DFT results

Q: What does r2SCAN meta-GGA give for tetragonal ZnSiO3 (space group I-4m2)?
A: The cell volume is 590.4 Å³, the number of atoms in the cell is 40 and the volume per atom is 14.76 Å³.

Task: estimate the HSE06 hybrid DFT result for tetragonal CoRbF4 (space group P4/mbm).
Answer: cell volume (12 atoms) 185.0 Å³

Task: estimate the PET-MAD-S 1.6 (machine-learned potential) result for monoclinic AgCdPt3 (space group P2/m).
Answer: cell volume 162.6 Å³ and number of atoms in the cell 10

Task: estimate the GGA-PBEsol result for TiWNi2Al4 (space group Pmm2).
Answer: cell volume 109.9 Å³ and number of atoms in the cell 8

Q: What does r2SCAN meta-GGA give for tetragonal Fe3YBa2O8 (space group P4/mmm)?
A: The cell volume is 182.4 Å³ and the number of formula units Z is 1.

Task: estimate the PBE+D3 result for tetragonal LiSbSe2 (space group P4/nmm).
Answer: cell volume (Z = 2) 193.8 Å³

Q: What does r2SCAN+rVV10 give for orthorhombic PtCuPS2 (space group Cmc21)?
A: The cell volume (20 atoms) is 328.4 Å³ and the volume per atom is 16.42 Å³.

Task: estimate the r2SCAN+rVV10 result for Cm2Sb (space group I4/mmm).
Answer: cell volume (12 atoms) 351.1 Å³ and volume per atom 29.26 Å³

Task: estimate the rev-vdW-DF2 result for tetragonal Pd2PtSc (space group P4/mmm).
Answer: cell volume 63.16 Å³, number of atoms in the cell 4 and volume per atom 15.79 Å³

Task: estimate the r2SCAN+rVV10 result for rhombohedral IrCsSe2 (space group R-3m).
Answer: cell volume (hexagonal axes) 300.2 Å³ and number of formula units Z 3

Task: estimate the r2SCAN meta-GGA result for TiRhGe (space group Ima2).
Answer: cell volume 537.8 Å³, number of atoms in the cell 36 and volume per atom 14.94 Å³

Task: estimate the r2SCAN+rVV10 result for Ba6Sb3As (space group P21/c).
Answer: cell volume 913.4 Å³ and number of formula units Z 2

Task: estimate the DFT-LDA result for Mg3Zr (space group P-6m2).
Answer: cell volume (4 atoms) 83.79 Å³

Q: What does r2SCAN meta-GGA give for orthorhombic Cd2OSe (space group Pnma)?
A: The cell volume (Z = 4) is 325.2 Å³.

Task: estimate the GGA-PBEsol result for monoclinic HgZn2MgSTe3 (space group Pm).
Answer: cell volume 226.9 Å³ and number of formula units Z 1

Q: What does HSEsol give for cubic Sr2NF (space group Fd-3m)?
A: The cell volume is 1170 Å³ and the number of atoms in the cell is 64.

Task: estimate the r2SCAN meta-GGA result for rhombohedral HfTm2CaS6 (space group R3).
Answer: cell volume (hexagonal axes) 710.4 Å³ and number of atoms in the cell 30

Q: What does GGA-PBEsol give for Pb3Si (space group P3m1)?
A: The cell volume is 147.3 Å³ and the number of atoms in the cell is 4.

Q: What does r2SCAN meta-GGA give for tetragonal Al3NSb2 (space group I-4m2)?
A: The cell volume is 253.4 Å³, the number of atoms in the cell is 12 and the volume per atom is 21.11 Å³.

Task: estimate the r2SCAN+rVV10 result for triclinic C8H3ClO3 (space group P-1).
Answer: cell volume 706.2 Å³, number of formula units Z 4 and volume per atom 11.77 Å³

Task: estimate the GGA-PBEsol result for rock-salt AgF (space group Fm-3m).
Answer: cell volume 116.8 Å³ and number of formula units Z 4

Task: estimate the HSE06 hybrid DFT result for tetragonal CuPtTi (space group P4/nmm).
Answer: cell volume 87.52 Å³ and number of formula units Z 2

Q: What does r2SCAN meta-GGA give for cubic GaPtZr6 (space group Pm-3)?
A: The cell volume (8 atoms) is 163.0 Å³.

Q: What does rev-vdW-DF2 give for monoclinic SnGeSSe (space group Pm)?
A: The cell volume is 387.3 Å³ and the number of formula units Z is 4.

Task: estimate the r2SCAN meta-GGA result for pyrochlore Zr2Sm2O7.
Answer: cell volume 1198 Å³, number of formula units Z 8 and volume per atom 13.61 Å³

Q: What does GGA-PBE give for tetragonal Bi2ZnO6 (space group P42/mnm)?
A: The cell volume is 242.8 Å³, the number of formula units Z is 2 and the volume per atom is 13.49 Å³.

Q: What does r2SCAN meta-GGA give for orthorhombic CdCu2S2 (space group C222)?
A: The cell volume is 214.2 Å³, the number of atoms in the cell is 10 and the volume per atom is 21.42 Å³.

Q: What does r2SCAN meta-GGA give for ZrTiSn (space group P63/mmc)?
A: The cell volume (6 atoms) is 120.1 Å³.

Task: estimate the rev-vdW-DF2 result for rhombohedral Pb6PAs3 (space group R-3m).
Answer: cell volume (hexagonal axes) 1034 Å³, number of formula units Z 3 and volume per atom 34.45 Å³

Task: estimate the r2SCAN+rVV10 result for hexagonal MgTe (space group P63/m).
Answer: cell volume (12 atoms) 480.5 Å³

Task: estimate the GGA-PBEsol result for BaSiGe (space group I41md).
Answer: cell volume 312.7 Å³ and number of formula units Z 4

Task: estimate the HSE06 hybrid DFT result for Ra2ZrO4 (space group I4/mmm).
Answer: cell volume (Z = 2) 247.9 Å³ and volume per atom 17.71 Å³